{"formula": "CeBaLiTe3", "sg": "Cmcm", "xc": "r2SCAN+rVV10", "nearest neighbours (Li–Te) [Å]": 2.76, "nearest neighbours (Ce–Te) [Å]": 3.16, "nearest neighbours (Ba–Te) [Å]": 3.48}
{"formula": "Co2Si3", "sg": "P-3m1", "xc": "DFT-r2SCAN", "nearest neighbours (Co–Si) [Å]": 2.25}
{"formula": "Al4In9La11", "sg": "Cmmm", "xc": "DFT-r2SCAN", "nearest neighbours (In–Al) [Å]": 2.89, "nearest neighbours (La–La) [Å]": 3.21, "nearest neighbours (La–Al) [Å]": 3.22, "nearest neighbours (La–In) [Å]": 3.42}
{"formula": "Heusler SnTiRu2", "xc": "DFT-r2SCAN", "nearest neighbours (Ru–Sn) [Å]": 2.71, "nearest neighbours (Ru–Ti) [Å]": 2.71}
{"formula": "Zr4AlC2Se", "sg": "P-6m2", "xc": "DFT-r2SCAN", "nearest neighbours (Zr–C) [Å]": 2.32, "nearest neighbours (Zr–Se) [Å]": 2.78, "nearest neighbours (Zr–Al) [Å]": 3.06}
{"formula": "Tl4Pa3NpO12", "sg": "Im-3m", "xc": "DFT-r2SCAN", "nearest neighbours (Np–O) [Å]": 2.16, "nearest neighbours (Pa–O) [Å]": 2.18, "nearest neighbours (Tl–O) [Å]": 3.08}
{"formula": "Zn9Ni4Sc11", "sg": "Cmmm", "xc": "DFT-r2SCAN", "nearest neighbours (Sc–Ni) [Å]": 2.53, "nearest neighbours (Zn–Zn) [Å]": 2.69, "nearest neighbours (Ni–Zn) [Å]": 2.72, "nearest neighbours (Sc–Zn) [Å]": 2.84}
{"formula": "AlAgBaGe2", "sg": "I-4m2", "xc": "DFT-r2SCAN", "nearest neighbours (Ge–Ge) [Å]": 2.61, "nearest neighbours (Ag–Ge) [Å]": 2.69, "nearest neighbours (Al–Ge) [Å]": 2.69, "nearest neighbours (Ba–Ge) [Å]": 3.48}
{"formula": "RuTa2Zr", "sg": "Immm", "xc": "DFT-r2SCAN", "nearest neighbours (Zr–Ru) [Å]": 2.79, "nearest neighbours (Ta–Ta) [Å]": 2.80}
{"formula": "Y2SbS", "sg": "R-3m", "xc": "r2SCAN+rVV10", "nearest neighbours (Y–S) [Å]": 2.84, "nearest neighbours (Y–Sb) [Å]": 3.02}
{"formula": "TlUSeS2", "sg": "Pmmn", "xc": "r2SCAN+rVV10", "nearest neighbours (U–Se) [Å]": 2.66, "nearest neighbours (U–S) [Å]": 2.69, "nearest neighbours (Tl–Se) [Å]": 3.05}
{"formula": "Mn2Th3N6", "sg": "I4/mmm", "xc": "DFT-r2SCAN", "nearest neighbours (Mn–N) [Å]": 1.93, "nearest neighbours (Th–N) [Å]": 2.33}
{"formula": "K2Cu(C2O4)2·4H2O", "sg": "P21/c", "xc": "r2SCAN+U+rVV10", "nearest neighbours (H–O) [Å]": 0.97, "nearest neighbours (C–O) [Å]": 1.23, "nearest neighbours (Cu–O) [Å]": 1.94, "nearest neighbours (K–O) [Å]": 2.72}
{"formula": "Mn2AgTe4", "sg": "Fd-3m", "xc": "r2SCAN+rVV10", "nearest neighbours (Ag–Te) [Å]": 2.71, "nearest neighbours (Mn–Te) [Å]": 2.76}
{"formula": "Sn2Ba3P4", "sg": "P21/c", "xc": "r2SCAN+rVV10", "nearest neighbours (Sn–P) [Å]": 2.50, "nearest neighbours (Ba–P) [Å]": 3.19}
{"formula": "In5MgBa6", "sg": "Cmmm", "xc": "DFT-r2SCAN", "nearest neighbours (Ba–In) [Å]": 3.66, "nearest neighbours (Ba–Mg) [Å]": 3.74}
{"formula": "In2CuAsTe2", "sg": "I-4m2", "xc": "r2SCAN+rVV10", "nearest neighbours (Cu–Te) [Å]": 2.57, "nearest neighbours (In–As) [Å]": 2.64}
{"formula": "TmPm2K3Te6", "sg": "C2/m", "xc": "r2SCAN+rVV10", "nearest neighbours (Tm–Te) [Å]": 3.07, "nearest neighbours (Pm–Te) [Å]": 3.16, "nearest neighbours (K–Te) [Å]": 3.46}
{"formula": "Os3RuK2O12", "sg": "C2", "xc": "DFT-r2SCAN", "nearest neighbours (Os–O) [Å]": 1.86, "nearest neighbours (Ru–O) [Å]": 1.90, "nearest neighbours (K–O) [Å]": 2.84}
{"formula": "AuYBaTe3", "sg": "Cmcm", "xc": "r2SCAN+rVV10", "nearest neighbours (Au–Te) [Å]": 2.76, "nearest neighbours (Y–Te) [Å]": 3.08, "nearest neighbours (Ba–Te) [Å]": 3.48}
{"formula": "V2CSb", "sg": "P63/mmc", "xc": "DFT-r2SCAN", "nearest neighbours (V–C) [Å]": 2.07, "nearest neighbours (V–Sb) [Å]": 2.83}
{"formula": "AlLaBr", "sg": "R-3m", "xc": "r2SCAN+rVV10", "nearest neighbours (Al–Al) [Å]": 2.55, "nearest neighbours (La–Br) [Å]": 3.09}
{"formula": "Bi3Rh", "sg": "Cmcm", "xc": "r2SCAN+rVV10", "nearest neighbours (Rh–Bi) [Å]": 2.78}
{"formula": "Ta4Nb3V", "sg": "P4/mmm", "xc": "DFT-r2SCAN", "nearest neighbours (Ta–V) [Å]": 2.78, "nearest neighbours (Ta–Nb) [Å]": 2.85}
{"formula": "Ti4GaAl", "sg": "C2/m", "xc": "DFT-r2SCAN", "nearest neighbours (Ti–Ga) [Å]": 2.78, "nearest neighbours (Ti–Al) [Å]": 2.79}
{"formula": "HfAgCsTe2Se", "sg": "P21/m", "xc": "r2SCAN+rVV10", "nearest neighbours (Hf–Se) [Å]": 2.71, "nearest neighbours (Ag–Te) [Å]": 2.77, "nearest neighbours (Cs–Se) [Å]": 3.61}
{"formula": "C18H14Cl2N2Pt", "sg": "C2/c", "xc": "r2SCAN+rVV10", "nearest neighbours (H–C) [Å]": 1.08, "nearest neighbours (N–C) [Å]": 1.33, "nearest neighbours (C–C) [Å]": 1.37, "nearest neighbours (N–Pt) [Å]": 2.02, "nearest neighbours (Pt–Cl) [Å]": 2.31}
{"formula": "Ca2NaSbBr8", "sg": "P2/m", "xc": "r2SCAN+rVV10", "nearest neighbours (Sb–Br) [Å]": 2.80, "nearest neighbours (Ca–Br) [Å]": 2.82, "nearest neighbours (Na–Br) [Å]": 2.87}
{"formula": "B2 NiTi", "sg": "Pm-3m", "xc": "DFT-r2SCAN", "nearest neighbours (Ti–Ni) [Å]": 2.59}
{"formula": "IrNi3Sr2As4", "sg": "P-4m2", "xc": "DFT-r2SCAN", "nearest neighbours (Ni–As) [Å]": 2.39, "nearest neighbours (Ir–As) [Å]": 2.51, "nearest neighbours (Sr–As) [Å]": 3.20}
{"formula": "RhNaK2Cl6", "sg": "P-3m1", "xc": "r2SCAN+rVV10", "nearest neighbours (Rh–Cl) [Å]": 2.36, "nearest neighbours (Na–Cl) [Å]": 2.70, "nearest neighbours (K–Cl) [Å]": 3.21}
{"formula": "NbTi3AlCa5Si5O25", "sg": "P-1", "xc": "DFT-r2SCAN", "nearest neighbours (Si–O) [Å]": 1.62, "nearest neighbours (Al–O) [Å]": 1.82, "nearest neighbours (Ti–O) [Å]": 1.86, "nearest neighbours (Nb–O) [Å]": 1.89, "nearest neighbours (Ca–O) [Å]": 2.25}